Computed values

K$_2$NaZn$_2$H$_5$C$_4$O$_{14}$ in P2$_1$/c, #14 | r²SCAN+rVV10 | magnitude of the Na quadrupole coupling constant 4.83 MHz | highest NQR transition frequency for Na 2.54 MHz | electric field gradient V$_{zz}$ at Zn 1.70 ×10²¹ V/m² | asymmetry parameter η of the Zn EFG tensor 0.77 | magnitude of the Zn quadrupole coupling constant 5.03 MHz | highest NQR transition frequency for Zn 1.38 MHz
Sc$_5$NiIn$_2$ in Pbam, #55 | r2SCAN | magnitude of the In quadrupole coupling constant 205 MHz | highest NQR transition frequency for In 34.1 MHz
RbMn$_2$Ti$_2$O$_7$ in Imm2, #44 | r²SCAN+U | magnitude of the Mn quadrupole coupling constant 47.3 MHz | highest NQR transition frequency for Mn 14.1 MHz | electric field gradient V$_{zz}$ at Ti 4.12 ×10²¹ V/m² | asymmetry parameter η of the Ti EFG tensor 0.79 | magnitude of the Ti quadrupole coupling constant 24.6 MHz | highest NQR transition frequency for Ti 4.92 MHz
SrPd$_9$Ge$_2$ in I4$_1$/amd, #141 | r2SCAN | magnitude of the Ge quadrupole coupling constant 33.0 MHz | highest NQR transition frequency for Ge 5.49 MHz
CsHoZnSe3 in Cmcm | r²SCAN+rVV10 | magnitude of the Zn quadrupole coupling constant 11.0 MHz | highest NQR transition frequency for Zn 3.27 MHz
BaB$_2$C$_2$ in P4/mbm, #127 | r2SCAN | magnitude of the B quadrupole coupling constant 2.64 MHz | highest NQR transition frequency for B 1.32 MHz | electric field gradient V$_{zz}$ at C 2.87 ×10²¹ V/m² | asymmetry parameter η of the C EFG tensor 0.02
Ba3SrMg2Si4O14 in Cm | r2SCAN | magnitude of the Mg quadrupole coupling constant 9.62 MHz | highest NQR transition frequency for Mg 2.87 MHz
Mg(HF$_2$)$_2$ in Fddd, #70 | r2SCAN | magnitude of the H quadrupole coupling constant 0.057 MHz | highest NQR transition frequency for H 0.043 MHz | electric field gradient V$_{zz}$ at F 10.9 ×10²¹ V/m² | asymmetry parameter η of the F EFG tensor 0.61
C$_5$H$_5$N$_3$OS in P2$_1$/c, #14 | r²SCAN+rVV10 | magnitude of the S quadrupole coupling constant 45.1 MHz | highest NQR transition frequency for S 24.2 MHz
Bi2InRhO6 in P21/c | r2SCAN | magnitude of the In quadrupole coupling constant 132 MHz | highest NQR transition frequency for In 21.2 MHz | electric field gradient V$_{zz}$ at Rh 2.08 ×10²¹ V/m² | asymmetry parameter η of the Rh EFG tensor 0.33
ScGa$_2$ in P6/mmm, #191 | r2SCAN | magnitude of the Ga quadrupole coupling constant 16.2 MHz | highest NQR transition frequency for Ga 8.12 MHz
Mo3Mn3N in Fd-3m | r2SCAN | magnitude of the N quadrupole coupling constant 0.240 MHz | highest NQR transition frequency for N 0.180 MHz
CaSc$_2$MoO$_6$ in P1, #1 | r²SCAN+U | magnitude of the Mo quadrupole coupling constant 5.86 MHz | highest NQR transition frequency for Mo 1.71 MHz
Ni$_4$GeB in C2/c, #15 | r2SCAN | magnitude of the B quadrupole coupling constant 0.785 MHz | highest NQR transition frequency for B 0.429 MHz
C$_{26}$H$_{18}$Br$_2$Cl$_2$CuN$_4$O$_6$S$_2$ in P-1, #2 | r²SCAN+rVV10 | magnitude of the S quadrupole coupling constant 7.76 MHz | highest NQR transition frequency for S 3.89 MHz | electric field gradient V$_{zz}$ at Br 75.3 ×10²¹ V/m² | asymmetry parameter η of the Br EFG tensor 0.07 | magnitude of the Br quadrupole coupling constant 562 MHz | highest NQR transition frequency for Br 281 MHz
Ba$_2$CaIr$_4$Ge$_4$ in Cmcm, #63 | r2SCAN | magnitude of the Ca quadrupole coupling constant 6.99 MHz | highest NQR transition frequency for Ca 1.50 MHz